First-principles data

crystal, symmetry, case, functional, remark, result
AgAlSSe, "I2_12_12_1, #24", -, GGA-PBEsol, -, formation enthalpy -0.67 eV per atom
junction between Mg0.75Hg0.25Se and CdTe0.5625S0.4375 on ZnTe(001), -, -, HSE06 with spin–orbit coupling, -, conduction band step from Mg0.75Hg0.25Se to CdTe0.5625S0.4375 -0.085 eV; valence band step from CdTe0.5625S0.4375 to Mg0.75Hg0.25Se -0.827 eV; calculated band gap E_g of Mg0.75Hg0.25Se 2.112 eV; calculated band gap E_g of CdTe0.5625S0.4375 1.200 eV
CrPdV, "P4/nmm, #129", -, r²SCAN, -, real part of the dielectric function at 633 nm 3.2; imaginary permittivity ε″ at 633 nm 29
AgNb(PO4)2, C2/m, "N on O's site, site 8j at 0.08 0.26 0.67, in the growth that favours it most", r²SCAN with HSE06 band edges, further charges may be stable, charge-state 0 formation energy (E_F at the VB maximum) 3.59 eV; charge-state -1 formation energy (E_F at the VB maximum) 4.75 eV
CdS2O7, P21/c, -, r²SCAN shifted to the HSE06 gap, -, zero-frequency electronic refractive index 1.60; clamped-ion dielectric permittivity ε(∞) 2.57; n at 589 nm 1.61; double refraction at long wavelengths 0.008; birefringence value (Δn) at λ = 589 nm 0.008; Abbe's number 72
As2CrNi7Te2, "I4/mmm, #139", -, r²SCAN, -, unscreened plasma frequency 4.20 eV; root-mean-square Fermi velocity 3.26 ×10⁵ m/s; interconnect figure of merit ρλ 12.4 ×10⁻¹⁶ Ω m²; plasma frequency along the direction where it is lowest 2.30 eV; largest principal plasma frequency 4.88 eV; ρλ product along the best axis 9.56 ×10⁻¹⁶ Ω m²
AcInLaN3, "P2_1/m, #11", -, r²SCAN, -, calculated direct band gap with SOC 1.29 eV
Se2TeY2, "Immm, #71", self-trapped electron, r²SCAN+rVV10, no self-trapped carrier was found, self-trapping energy 0.00 eV
GeW3, "P4/nmm, #129", -, r²SCAN, -, mass density 16.68 g/cm³; atomisation energy per atom 6.89 eV per atom; density of states at the Fermi level 0.20 per eV per atom
Co7Ir3, "Amm2, #38", -, r²SCAN, -, spontaneous magnetization 1.45 T; Fermi-level spin polarization -50 %
SiO2-B2O3-Al2O3 glass (molar ratio 54:24.1:21.9), -, -, r²SCAN, a learned potential made the glass, zero-frequency dielectric constant 4.617
HfTiSbAs, P-3m1, -, r²SCAN, -, "ε″ (interband, 0.5 eV) 53; ε″ (interband, 0.75 eV) 41; ε″ (interband, 1 eV) 34; ε″ (interband, 1.25 eV) 26; ε″ (interband, 1.5 eV) 20; ε″ (interband, 2 eV) 19"
YRu2Al10, Cmcm, -, r²SCAN, -, modulus of rigidity 75.4 GPa; E 188 GPa; Poisson's ratio σ 0.25; mass density 4.45 g/cm³; bulk modulus of elasticity 124 GPa; universal anisotropy index A^U 0.19
Ruddlesden–Popper Cl2Cs2I2Sn, -, -, HSE06 with spin–orbit coupling, -, a-axis electrical conductivity per relaxation time σ/τ of the undoped material at 900 K 0.00013 ×10¹⁸ per Ω m s
CaCu2Sc, "P4/mmm, #123", -, r²SCAN, -, incompressibility 59 GPa
La3CoGe3, C2/m, "(001) surface, no spin", GGA-PBEsol, -, surface energy γ 0.88 J/m²
CuMn2Se4, "Fd-3m, #227", -, HSE, -, calculated bandgap energy 0.00 eV
B2MoNb2, "P4/mbm, #127", -, r²SCAN, -, mass density 8.25 g/cm³; formation energy ΔE_cp relative to the most competing phases -39 meV per atom; atomisation energy per atom 6.89 eV per atom; density of states at the Fermi level 0.26 per eV per atom
Bi2CaMg2, "P-3m1, #164", using the r2SCAN-rVV10 relaxed structure, LC-ωPBE, -, calculated min. direct gap 4.80 eV
CrRuP, Pnma, -, r²SCANh, -, magnetization M 0.00 μB per atom
HfRh6Sb, P4/mmm, -, r²SCAN, -, "resistivity × MFP, worst axis 13.3 ×10⁻¹⁶ Ω m²"
As4Ca3Pd7, "C2/m, #12", -, r²SCAN, -, "ε″ (interband, 3 eV) 11; ε″ (interband, 5 eV) 5.6"
In6O12Te, "R-3, #148", "tellurium vacancy defect (VTe), at the chemical potential limit most favorable to the defect", r²SCAN with HSE06 band edges, further charges may be stable, charge-state +4 formation energy (E_F at the VB maximum) 2.47 eV; charge-state +3 formation energy (E_F at the VB maximum) 3.52 eV; charge-state +2 formation energy (E_F at the VB maximum) 5.62 eV; charge-state +1 formation energy (E_F at the VB maximum) 7.42 eV; charge-state 0 formation energy (E_F at the VB maximum) 9.08 eV; charge-state -1 formation energy (E_F at the VB maximum) 10.93 eV
HfO2-La2O3-Y2O3-SiO2 glass (molar ratio 65.4:11.7:11.7:11.1), -, -, r²SCAN+rVV10, a learned potential made the glass, mean Born effective charge of hafnium 4.82 e; mean Born effective charge of lanthanum 4.18 e; mean Born effective charge of oxygen -2.43 e; mean Born effective charge of silicon 3.35 e; mean Born effective charge of yttrium 3.86 e
Ge2P6Sr5, "Pbam, #55", -, r²SCAN+rVV10, -, electron band mass 0.26 m_e
LaOs2Si2(103) slab, "I4/mmm, #139", "top layer Os, then Si", r²SCAN, -, mean in-plane tensile surface stress 0.8 N/m
C9H13ClN2O6, "P2_1, #4", -, r²SCAN+rVV10, -, E(VB) − E(VB−1) 0.00 eV
C24H26Cl2N4O12, "P2/c, #13", -, r²SCAN+rVV10, -, elastic stiffness C11 39.8 GPa; elastic stiffness C12 23.1 GPa; elastic stiffness C13 25.0 GPa; elastic stiffness C22 37.9 GPa; elastic stiffness C23 13.3 GPa; elastic stiffness C33 36.2 GPa
Ag2ScY, "Fm-3m, #225", -, r²SCAN, -, modulus of rigidity 26.9 GPa; E 72.4 GPa; Poisson's ratio σ 0.35; mass density 6.62 g/cm³; bulk modulus of elasticity 79.3 GPa; universal anisotropy index A^U 0.08
FeCoNiCu, Pmmm, -, GGA-PBEsol, -, smallest principal value of the phonon-limited resistivity tensor at 300 K 2.88 μΩ·cm; average transport spin polarization P (phonon scattering only) 92 %; magnitude of the average transport spin polarization (electron–phonon scattering only) 92 %; maximum current spin polarization in any direction (electron–phonon scattering only) 95 %
K2VAs2, Ibam, -, r²SCAN+rVV10, -, ΔE_hull 0.0 meV per atom; atomisation energy per atom 3.24 eV per atom; mass density 3.16 g/cm³
Ga2Na3O6Rh, "C2/m, #12", -, r²SCAN, -, E(VB) − E(VB−1) 0.01 eV